Simulation summary

Compound & Symmetry & Case & Theory & Remark & Result \\
\hline
Ti4TaIr & C2/m & - & DFT-r2SCAN & - & density of states at the Fermi level with spin-orbit coupling 1.07 per eV per atom; cohesive energy with SOC 5.81 eV/atom \\
CuRuTaO6 & Pc, No. 7 & - & r2SCAN+U & - & calculated Eg^dir 0.92 eV; calculated band gap in the presence of spin-orbit coupling 0.87 eV \\
Li5MnCl8 & Cmmm, No. 65 & - & r2SCAN+U & - & Vzz(Mn) -3.89 ×10²¹ V/m²; asymmetry parameter of the electric field gradient at Mn 0.02; absolute value of the nuclear quadrupole coupling constant of manganese 31.0 MHz; highest ν_NQR(Mn) 9.30 MHz \\
GaSb(110) covered by AlF3(11-20) & - & - & r2SCAN+rVV10 with HSE06 band edges & - & hole barrier from AlF3 into GaSb -7.74 eV; electron barrier from GaSb into AlF3 2.39 eV \\
Mg4TeSe2S & P-4m2 & N on S's site & r2SCAN+rVV10 with HSE06 band edges & further charges may be stable & zero-phonon line for electron capture in charge state 0 2.25 eV; relaxation energy for electron capture in charge state 0 0.66 eV; mean energy of the phonons coupled to electron capture by a center of charge 0 38 meV; S (Huang–Rhys, lower bound) for e⁻ capture at q = 0 17.4; classical barrier for electron capture by multiphonon emission at a center of charge 0 0.96 eV; PL band maximum ħω_max for radiative capture of a CBM electron in charge state 0 1.59 eV \\
MgSnPAs & I212121 & - & DFT-PBEsol & - & lowest ω_opt(Γ) (< 0 if imaginary) 68.46 cm-1 \\
Au(O2)F4 & P-1, No. 2 & - & r2SCAN+rVV10 & - & magnetic moment 0.14 μ_B/atom \\
La2GeAt2 & P-3m1 & - & r2SCAN+rVV10 shifted to the HSE06 gap & - & static index of refraction (electronic only) 3.38; high-frequency relative permittivity 11.4; refractive index at 589 nm 2.75; double refraction at long wavelengths 0.659; birefringence Δn at 589 nm 0.349; photon energy hν at the 1 per micron onset of direct absorption 0.74 eV \\